Computed values

## HfGeTi₂O₈ in #25
PBE+D3(BJ) results
volume of the conventional unit cell (Z = 1): 135.7 Å³

## Y₂GaSn in #11
r²SCAN+rVV10 results
cell volume (8 atoms): 203.3 Å³

## Pt₂CuZn in #139
PBEsol results
unit cell volume: 108.9 Å³
number of formula units Z: 2

## Mg₃CdN in #221
PBE results
unit-cell volume (Z = 1): 83.36 Å³

## PdSb in #216
PET-OMat-S (machine-learned potential) results
volume of the conventional unit cell: 217.1 Å³
number of formula units Z: 4
volume per atom: 27.14 Å³

## delafossite PdCrO₂
r²SCAN results
volume of the unit cell (hexagonal axes, Z = 3): 133.9 Å³

## cubic KBH₄ in #216
PBEsol results
unit-cell volume (Z = 4): 281.7 Å³

## Ta₃Pd in #223
MACE-MPA-0 (machine-learned potential) results
unit cell volume (Z = 2): 136.3 Å³
volume per atom: 17.04 Å³

## Y3Cu2Al in P4/mmm
rev-vdW-DF2 results
conventional cell volume (6 atoms): 129.9 Å³
volume per atom: 21.65 Å³

## MnCoP6 in C2/m
r²SCAN results
unit cell volume (Z = 4): 479.7 Å³
volume per atom: 14.99 Å³

## InGaTe₃ in #14
r²SCAN+rVV10 results
volume of the unit cell (Z = 4): 672.1 Å³

## VCo₂Pd in #166
r²SCAN results
unit-cell volume (hexagonal axes): 443.2 Å³
number of atoms in the cell: 36

## Mn₂FeIr₂CoAl₂ in #115
HSE06 results
cell volume V: 108.9 Å³
number of atoms in the cell: 8

## HfTa₅N₆ in #187
PBEsol results
unit cell volume: 126.9 Å³
number of formula units Z: 1
volume per atom: 10.57 Å³

## TaNbNi6 in Pmm2
SevenNet-l3i5 (machine-learned potential) results
cell volume V: 98.86 Å³
number of formula units Z: 1
volume per atom: 12.36 Å³

## Cu₂NiTe₃ in #187
PBE results
unit cell volume: 297.8 Å³
number of atoms in the cell: 12

## BaPbC4N4S4 in C2
BEEF-vdW results
unit cell volume: 611.1 Å³
number of formula units Z: 2
volume per atom: 21.83 Å³

## ZnAuAg₃ in #8
r²SCAN results
cell volume: 501.2 Å³
number of formula units Z: 6
volume per atom: 16.71 Å³

## Ba3V2O7 in I4/mmm
r²SCAN results
volume of the unit cell (Z = 2): 331.0 Å³

## Hf₃W₃C₅ in #8
r²SCAN results
volume of the conventional unit cell: 268.3 Å³
number of atoms in the cell: 22

## CsIF₆ in #166
PBEsol results
unit-cell volume (hexagonal axes, 24 atoms): 488.7 Å³

## InAl5PAs5 in Pmm2
GFN1-xTB (tight binding) results
unit cell volume (Z = 1): 266.8 Å³

## Ga5P2As3 in I-4m2
GFN1-xTB (tight binding) results
unit cell volume: 467.2 Å³
number of atoms in the cell: 20

## ordered Mg₀.₂₅Hg₀.₇₅S in #156
OFR2 results
unit cell volume: 199.2 Å³
number of atoms in the cell: 8

## Hf₃Rh₂PdGaAl₂ in #38
PET-MAD-S 1.6 (machine-learned potential) results
volume of the unit cell (Z = 2): 302.4 Å³

## L10 MnNi in P4/mmm
HSE06 results
unit cell volume (Z = 1): 25.93 Å³

## Zr₅O₈ in #166
r²SCAN results
volume of the conventional unit cell (hexagonal axes): 520.7 Å³
number of formula units Z: 3
volume per atom: 13.35 Å³

## ZrWMo in #107
r²SCAN+rVV10 results
unit cell volume (6 atoms): 105.0 Å³
volume per atom: 17.51 Å³

## olivine LiFeAsO4 in Pnma
PBEsol results
remark: not the ground state
unit cell volume: 307.7 Å³
number of atoms in the cell: 28

## Ni₃Rh₂Ga₈ in #65
r²SCAN results
unit cell volume (26 atoms): 382.5 Å³
volume per atom: 14.71 Å³

## Y₂CuSi₃ in #69
r²SCAN results
volume of the conventional unit cell: 896.2 Å³
number of formula units Z: 8
volume per atom: 18.67 Å³

## TiAg in #51
EAM (force field) results
volume of the conventional unit cell: 70.95 Å³
number of atoms in the cell: 4